DFT results

crystal	symmetry	functional	remark	result
Cl6NiSr	R-3m, #166	PBEsol	-	unit cell volume (hexagonal axes) 556.4 Å³; number of formula units Z 3
BNaO2	R-3c, #167	PBEsol	-	unit cell volume (hexagonal axes) 783.4 Å³; number of formula units Z 18; volume per atom 10.88 Å³
ClGd	R-3m, #166	r²SCAN	-	unit cell volume (hexagonal axes) 354.0 Å³; number of formula units Z 6
natrotantite (Na2O11Ta4)	-	r²SCAN	-	unit cell volume (hexagonal axes) 1226 Å³; number of atoms in the cell 102
AuCo2Zr3	P4/mmm, #123	LDA	-	unit cell volume 97.29 Å³; number of formula units Z 1
Hf3Ir2Mo	Cmmm, #65	PBEsol	-	unit cell volume (12 atoms) 205.3 Å³; volume per atom 17.11 Å³
La2SSe3	Imm2, #44	r²SCAN	-	unit cell volume 349.9 Å³; number of formula units Z 2
Dy5O12V2	P-1, #2	r2SCAN+U	-	unit cell volume 240.9 Å³; number of formula units Z 1
Fe2Ga4Li	I4/mmm, #139	r²SCAN	-	unit cell volume 199.9 Å³; number of formula units Z 2
C12H16Cl2CuN4O8	P-1, #2	HSE06+D3(BJ)	-	unit cell volume 415.8 Å³; number of formula units Z 1
Al2As4Ga5P3	R3m, #160	PBEsol	-	unit cell volume (hexagonal axes, Z = 3) 908.4 Å³; volume per atom 21.63 Å³
LiNCO	R3m	r²SCAN	-	unit cell volume (hexagonal axes) 127.2 Å³; number of formula units Z 3
rock salt PSn	Fm-3m, #225	r²SCAN	-	unit cell volume 171.0 Å³; number of atoms in the cell 8
Al7N16NbTi8	P-1, #2	r²SCAN	-	unit cell volume 290.9 Å³; number of atoms in the cell 32
AlO5SrTa	C2/c, #15	r²SCAN	-	unit cell volume (32 atoms) 425.0 Å³
LaCu3Fe4O12	Im-3	r2SCAN+U	-	unit cell volume (40 atoms) 409.2 Å³
Zn3SeS2	P3m1	r2SCAN+rVV10	-	unit cell volume (Z = 1) 122.0 Å³
Ca2N2Zn	C2/m, #12	optB88-vdW	-	unit cell volume 329.7 Å³; number of atoms in the cell 20; volume per atom 16.48 Å³
Hf6Al3CN2	C2/m	AM05	-	unit cell volume (Z = 2) 375.9 Å³
BiLaO6PbZr	R3, #146	BLYP	-	unit cell volume (hexagonal axes, 30 atoms) 521.6 Å³
Ti2TaNb3	P-1	PET-OMAD-S (machine-learned potential)	-	unit cell volume (12 atoms) 205.6 Å³
Ba2O6SnZr	Fm-3m, #225	MACE-MPA-0 (machine-learned potential)	-	unit cell volume 600.0 Å³; number of formula units Z 4
AuInTh	P-62m, #189	r²SCAN	-	unit cell volume (9 atoms) 221.6 Å³
HfP2Sc	P4/mmm, #123	PBEsol	-	unit cell volume (Z = 1) 70.55 Å³
Cd2Se2TeZn	I-4m2, #119	PET-OMAD-S+D3(BJ) (machine-learned potential)	-	unit cell volume (12 atoms) 324.4 Å³
MgGeN2	I-42d	WC	-	unit cell volume 192.6 Å³; number of atoms in the cell 16
Mo2N4Zr	P-31m, #162	r²SCAN	-	unit cell volume 238.8 Å³; number of atoms in the cell 21
O3S3Ti4	C2, #5	PET-OMat-S (machine-learned potential)	-	unit cell volume 291.3 Å³; number of atoms in the cell 20
C3Ti4	R3m, #160	MEAM (force field)	doubtful: it relaxed to a cell whose proportions differ from the given one's by over 8%	unit cell volume (hexagonal axes, 21 atoms) 252.2 Å³
GaIn2Sb3	P3m1, #156	LDA	-	unit cell volume 189.4 Å³; number of formula units Z 1
Al2BaHg2Sc	P-3m1, #164	r²SCAN	-	unit cell volume 150.8 Å³; number of atoms in the cell 6
Pd6AgAlGa	Fmm2	r²SCAN	-	unit cell volume (Z = 4) 535.3 Å³; volume per atom 14.87 Å³